Computed values

Task: estimate the DFT (r2SCAN) result for tetragonal Sc5Pt4Au [P4/mmm].
Answer: unit-cell volume (Z = 1) 180.4 Å³

Task: estimate the DFT (r2SCAN) result for monoclinic LaGdAc2O6 [Pm].
Answer: unit-cell volume 169.2 Å³ and number of formula units Z 1

Task: estimate the DFT (r2SCAN) result for tetragonal Mo2MnB2 [P4/mbm].
Answer: unit-cell volume 106.6 Å³ and number of formula units Z 2

Q: What does DFT (r2SCAN) give for tetragonal CaCoNiP2 [I-4m2]?
A: The unit-cell volume is 140.7 Å³ and the number of atoms in the cell is 10.

Q: What does hybrid DFT (HSE06) give for tetragonal NpOs2Si2 [I4/mmm]?
A: The unit-cell volume is 168.2 Å³, the number of atoms in the cell is 10 and the volume per atom is 16.82 Å³.

Task: estimate the SG4 result for rhombohedral ordered AlAs0.4P0.6 [R3m].
Answer: unit-cell volume (hexagonal axes) 636.9 Å³ and number of atoms in the cell 30

Q: What does DFT (LDA) give for rhombohedral ordered In0.4Ga0.6As0.2P0.8 [R3m]?
A: The unit-cell volume (hexagonal axes) is 667.3 Å³, the number of atoms in the cell is 30 and the volume per atom is 22.24 Å³.

Task: estimate the r2SCAN+rVV10 result for tetragonal Ba4AuHgSb2 [P4/mmm].
Answer: unit-cell volume (8 atoms) 282.2 Å³ and volume per atom 35.28 Å³

Task: estimate the vdW-DF-cx result for rhombohedral Hg4CdSeTe4 [R3m].
Answer: unit-cell volume (hexagonal axes) 1015 Å³ and number of formula units Z 3

Q: What does DFT (r2SCAN) give for tetragonal NpOsPN [P4/nmm]?
A: The unit-cell volume is 126.6 Å³ and the number of formula units Z is 2.

Task: estimate the PET-OMat-S (machine-learned potential) result for rhombohedral SrMoF6 [R-3].
Answer: unit-cell volume (hexagonal axes, 24 atoms) 519.3 Å³

Q: What does r2SCAN+U give for trigonal BaMoO3(SeO3) [P3m1]?
A: The unit-cell volume is 142.4 Å³ and the number of formula units Z is 1.

Q: What does MACE-MPA-0 (machine-learned potential) give for GaSb3As4 [R3m]?
A: The unit-cell volume (hexagonal axes) is 765.5 Å³ and the number of formula units Z is 3.

Q: What does DFT (r2SCAN) give for tetragonal BaAuInO4 [I4/mcm]?
A: The unit-cell volume is 512.4 Å³ and the number of atoms in the cell is 28.

Task: estimate the PET-MAD-S 1.6+D3(BJ) (machine-learned potential) result for delafossite AgAlO2 [R-3m].
Answer: unit-cell volume (hexagonal axes) 130.6 Å³, number of atoms in the cell 12 and volume per atom 10.89 Å³

Q: What does DFT (r2SCAN) give for Ruddlesden-Popper Sr2ZrO4 [I4/mmm]?
A: The unit-cell volume is 217.3 Å³ and the number of atoms in the cell is 14.

Task: estimate the DFT (r2SCAN) result for orthorhombic BaAu5In2 [Immm].
Answer: unit-cell volume 376.5 Å³, number of formula units Z 2 and volume per atom 23.53 Å³

Task: estimate the PET-OMAD-S (machine-learned potential) result for orthorhombic TiRu2IrAl2 [Cmmm].
Answer: unit-cell volume (12 atoms) 162.5 Å³ and volume per atom 13.54 Å³

Q: What does N12 give for AuAgCl6 [R-3]?
A: The unit-cell volume (hexagonal axes, 24 atoms) is 601.8 Å³.

Q: What does hybrid DFT (HSE06) give for rhombohedral K3Ac2Ta3O12 [R3]?
A: The unit-cell volume (hexagonal axes) is 896.4 Å³ and the number of atoms in the cell is 60.

Q: What does r2SCAN+rVV10 give for orthorhombic Ag2Se [Pnma]?
A: The unit-cell volume is 239.2 Å³ and the number of formula units Z is 4.

Task: estimate the DFT-PBEsol result for trigonal Ta5VC4 [P-3m1].
Answer: unit-cell volume (10 atoms) 126.1 Å³ and volume per atom 12.61 Å³

Task: estimate the DFT (r2SCAN) result for half-Heusler ZrNiSn [F-43m].
Answer: unit-cell volume (Z = 4) 228.6 Å³

Q: What does DFT (r2SCAN) give for tetragonal CsBaAs [P4/nmm]?
A: The unit-cell volume (Z = 2) is 275.0 Å³ and the volume per atom is 45.83 Å³.

Task: estimate the MS2 result for tetragonal In3Ga5Sb8 [I-4m2].
Answer: unit-cell volume 981.5 Å³ and number of formula units Z 2

Q: What does DFT-PBEsol give for trigonal La3YS6 [P3m1]?
A: The unit-cell volume (10 atoms) is 247.7 Å³.

Q: What does r2SCAN+rVV10 give for orthorhombic Na2FeF4 [Cmmm]?
A: The unit-cell volume (Z = 2) is 191.8 Å³.

Q: What does DFT-PBEsol give for SrLa [Pm-3m]?
A: The unit-cell volume (2 atoms) is 83.92 Å³.

Task: estimate the DFT (r2SCAN) result for tetragonal ordered Rb0.5Na0.5MgAs [P4mm].
Answer: unit-cell volume 161.6 Å³, number of atoms in the cell 6 and volume per atom 26.93 Å³

Q: What does vdW-DF3-opt2 give for tetragonal Rb2SrCdBi2 [P-4m2]?
A: The unit-cell volume is 239.7 Å³ and the number of formula units Z is 1.

Task: estimate the PET-OMat-S (machine-learned potential) result for tetragonal ZnSm2Y [P4mm].
Answer: unit-cell volume (4 atoms) 114.3 Å³

Task: estimate the MACE-MPA-0 (machine-learned potential) result for trigonal Li2RhGaO4 [P-3m1].
Answer: unit-cell volume 95.13 Å³, number of atoms in the cell 8 and volume per atom 11.89 Å³